{"formula": "KCaOs₄P₄", "sg": "Cmmm", "xc": "r²SCAN+rVV10", "unit cell volume [Å³]": 357.8, "number of atoms in the cell": 20, "volume per atom [Å³]": 17.89}
{"formula": "Sn4S5Se3", "sg": "Cm", "xc": "SevenNet-0 (machine-learned potential)", "unit cell volume (24 atoms) [Å³]": 620.7}
{"formula": "AlAsS₄", "sg": "I4̄", "xc": "LDA", "remark": "doubtful: it relaxed to a cell whose proportions differ from the given one's by over 8%", "conventional cell volume [Å³]": 261.4, "number of atoms in the cell": 12}
{"formula": "Ca₂Co₂CuO₅", "sg": "Amm2", "xc": "PET-OMat-S (machine-learned potential)", "conventional cell volume (Z = 2) [Å³]": 247.3}
{"formula": "ScZr₃N₄", "sg": "Pm3̄m", "xc": "HSE06", "unit cell volume [Å³]": 93.68, "number of atoms in the cell": 8}
{"formula": "Sn₂Cd₃Se₃Te₂", "sg": "R3̄m", "xc": "PBEsol", "cell volume (hexagonal axes) [Å³]": 774.1, "number of formula units Z": 3}
{"formula": "CuAgB2S2Se2", "sg": "C2", "xc": "PET-OMat-S (machine-learned potential)", "unit-cell volume (16 atoms) [Å³]": 268.2}
{"formula": "SnO2", "sg": "P6222", "xc": "r²SCAN", "volume of the conventional unit cell (9 atoms) [Å³]": 204.5}